First-principles data

Crystal	Space group	Functional	Result
Rb2BiNpTe4	P2/m	r²SCAN+rVV10	cell volume (8 atoms) 308.6 Å³
orthorhombic Ba2ScTaO6	Pmm2, orthorhombic	DFT (PBEsol)	unit cell volume (10 atoms) 138.2 Å³; volume per atom 13.82 Å³
orthorhombic MnPtCo4	Cmmm, orthorhombic	r2SCAN meta-GGA	unit cell volume 145.5 Å³; number of formula units Z 2; volume per atom 12.13 Å³
monoclinic NaLi3Si4	Cc, monoclinic	DFT (PBE)	cell volume 542.7 Å³; number of formula units Z 4
monoclinic Ba2LaNbO6	C2/m, monoclinic	SevenNet-0 (machine-learned potential)	unit-cell volume (Z = 2) 333.7 Å³
Pb4Te3S	Pm-3m	r2SCAN meta-GGA	unit cell volume 263.1 Å³; number of formula units Z 1
CsVAs2O7	C2	r2SCAN meta-GGA	cell volume (Z = 2) 409.5 Å³
MgCu2SiS4	Pmn21	DFT (PBEsol)	conventional cell volume 292.6 Å³; number of formula units Z 2
orthorhombic Ca6CuPd2Au3	Cmmm, orthorhombic	vdW-DF3-opt1	unit cell volume (Z = 2) 524.3 Å³
hexagonal RbFeCl3	P63/mmc, hexagonal	r2SCAN meta-GGA	unit-cell volume (10 atoms) 257.8 Å³; volume per atom 25.78 Å³
In5Sb	C2/m	r²SCAN+rVV10	conventional cell volume (Z = 2) 316.4 Å³; volume per atom 26.37 Å³
triclinic Hf2NbSe3Te3	P1, triclinic	r²SCAN+D3(BJ)	unit cell volume (Z = 1) 242.6 Å³; volume per atom 26.95 Å³
monoclinic Mg4GeSe3S2	Cm, monoclinic	DFT (PBEsol)	cell volume V 390.5 Å³; number of atoms in the cell 20
rhombohedral ZnZr(BO3)2	R-3, rhombohedral	r²SCAN+rVV10	unit cell volume (hexagonal axes, 30 atoms) 294.9 Å³
monoclinic Na3Li(CO3)2	C2/m, monoclinic	r2SCAN meta-GGA	volume of the conventional unit cell 249.8 Å³; number of atoms in the cell 24; volume per atom 10.41 Å³
orthorhombic Mo4PdAu	Pmma, orthorhombic	r2SCAN meta-GGA	unit cell volume (12 atoms) 189.4 Å³
monoclinic BiHgZnO3	P2/m, monoclinic	r²SCAN+rVV10	volume of the unit cell 195.5 Å³; number of formula units Z 2; volume per atom 16.29 Å³
tetragonal SrCaI2F2	P4mm, tetragonal	r²SCAN+rVV10	cell volume 151.4 Å³; number of formula units Z 1
trigonal KLaBaF6	P3, trigonal	DFT (PBEsol)	unit cell volume 144.5 Å³; number of formula units Z 1
cubic HoPt4In	F-43m, cubic	r2SCAN meta-GGA	cell volume V (Z = 4) 433.9 Å³
Sn2Si3Ge5	P3m1	SevenNet-0 (machine-learned potential)	unit cell volume 247.6 Å³; number of formula units Z 1; volume per atom 24.76 Å³
Co3NiAl4	R3	PET-OMat-S (machine-learned potential)	unit-cell volume (hexagonal axes) 291.8 Å³; number of formula units Z 3
orthorhombic NiSnSb2S6	Pmn21, orthorhombic	r²SCAN+rVV10	unit cell volume (Z = 2) 432.6 Å³
CdGeTeO6	P312	SevenNet-l3i5 (machine-learned potential)	conventional cell volume (9 atoms) 113.1 Å³